We ran r2SCAN meta-GGA on trigonal BaCaGa2Al2 (space group No. 164) and found that its color coordinate L* is 67, its CIELAB a* is 11, its CIE 1976 b* coordinate is -6 and its chroma in the CIE L*a*b* colour space is 12.
When Ba2Ni4Ga3Si (space group P-4m2) is calculated with r2SCAN meta-GGA, the color coordinate L* is 78, the CIELAB a* is 0.00, the CIE 1976 b* coordinate is 9 and the chroma in the CIE L*a*b* colour space is 9.